First-principles data

According to SevenNet-l3i5 (machine-learned potential), C1b MnCoSb has a cell volume of 197.6 Å³, a number of atoms in the cell of 12 and a volume per atom of 16.47 Å³.

According to r²SCAN, HgIn2Se4 (I-4) has a cell volume (Z = 2) of 412.3 Å³.

At the r²SCAN level, La4Ga2N (C2/m) shows a cell volume of 372.4 Å³ and a number of formula units Z of 2.

According to MACE-MPA-0 (machine-learned potential), ordered In0.5Ga0.5As (Pmc2_1) has a cell volume of 214.3 Å³ and a number of atoms in the cell of 8.

According to WC, L12 scandium trialuminide has a cell volume of 67.48 Å³ and a number of formula units Z of 1.

According to r²SCAN, Li2MgGeS4 (I-4) has a cell volume (16 atoms) of 334.7 Å³.

According to PBEsol+D3(BJ), ordered CsLaTe0.5Se1.5 (P3m1) has a cell volume of 279.3 Å³ and a number of atoms in the cell of 8.

According to EAM (force field), FeCoNi (P3m1) has a cell volume (Z = 1) of 33.51 Å³.

According to r²SCAN, K2ZrNb6Cl18 (R-3) has a cell volume (hexagonal axes) of 1908 Å³ and a number of atoms in the cell of 81.

According to GGA-PBEsol, Au2MnIn (Fm-3m) has a cell volume (16 atoms) of 276.3 Å³ and a volume per atom of 17.27 Å³.

According to r²SCAN, Ba3In8Sn3 (Immm) has a cell volume of 851.2 Å³ and a number of atoms in the cell of 28.

At the MS2 level, MnGeAs2 (I-42d) shows a cell volume (16 atoms) of 366.1 Å³.

At the GGA-PBEsol level, B2PSb (P-4m2) shows a cell volume (4 atoms) of 57.78 Å³.

At the r2SCAN+U level, SrFe2O5 (C2/c) shows a cell volume (32 atoms) of 398.1 Å³.

At the optB88-vdW level, BaZnOS (Cmcm) shows a cell volume of 313.6 Å³ and a number of atoms in the cell of 16.

According to r²SCAN, CaIr3Ge2 (Imma) has a cell volume of 411.6 Å³, a number of formula units Z of 4 and a volume per atom of 17.15 Å³.

At the HSE level, Ti2RhPtZn2 (P-6m2) shows a cell volume (Z = 1) of 87.59 Å³.

At the HSE level, MnRhPtAl (F-43m) shows a cell volume of 226.7 Å³ and a number of formula units Z of 4.

According to PBE0, ThZr15O32 (P1) has a cell volume of 575.0 Å³ and a number of atoms in the cell of 48.

According to PET-MAD-S 1.6 (machine-learned potential), ZrTi2N3 (I4/mmm) has a cell volume (12 atoms) of 126.7 Å³.

According to PET-OMAD-S (machine-learned potential), ordered Mg0.4Zn0.6S0.4Se0.6 (R3m) has a cell volume (hexagonal axes) of 673.2 Å³ and a number of atoms in the cell of 30.

At the GGA-PBE level, osbornite (titanium mononitride) shows a cell volume (Z = 4) of 76.66 Å³ and a volume per atom of 9.582 Å³.

According to HSE, Ni6Al5Si (Cmmm) has a cell volume (Z = 2) of 278.0 Å³.

According to r2SCAN+rVV10, NiCo2S4 (C2/m) has a cell volume (14 atoms) of 194.0 Å³.

According to Stillinger-Weber (force field), Cd2ZnSe3 (I-4m2) has a cell volume (Z = 2) of 311.2 Å³ and a volume per atom of 25.94 Å³.

According to r²SCAN, SrMgZn2O4 (Pmn2_1) has a cell volume (16 atoms) of 218.1 Å³.

According to DFT-LDA, Hf3C2Sb (P6_3/mmc) has a cell volume of 179.8 Å³ and a number of formula units Z of 2.

At the r²SCAN level, CuGa3 (Cmmm) (remark: doubtful: it relaxed to a cell whose proportions differ from the given one's by over 8%) shows a cell volume of 126.6 Å³ and a number of atoms in the cell of 8.

At the r2SCAN+rVV10 level, Cu2MgSiSe4 (I-42m) shows a cell volume (Z = 2) of 346.6 Å³.

According to r2SCAN+rVV10, BeSiSe3 (Cc) has a cell volume of 428.6 Å³ and a number of formula units Z of 4.

According to GGA-PBEsol, Mn2NCl (R-3m) (remark: not the ground state) has a cell volume (hexagonal axes, 12 atoms) of 142.0 Å³.

According to r²SCAN, Na4SrSI4 (Pmmn) has a cell volume of 644.4 Å³ and a number of atoms in the cell of 20.